Calculations on Ba2PtIrN2 (space group Pmmm, #47) with r2SCAN yield a mean ε2 over 800–2500 nm (interband only, no Drude term) of 10.

With r2SCAN, we obtain for LaZn2AlSi (space group Imm2, #44) a mean ε2 over 800–2500 nm (interband only, no Drude term) of 42.

Calculations on TaNb2Ru5 (space group Pbam, #55) with r2SCAN yield a mean ε2 over 800–2500 nm (interband only, no Drude term) of 41.

With r2SCAN, we obtain for AuAs2 (space group C2/c, #15) a mean ε2 over 800–2500 nm (interband only, no Drude term) of 13.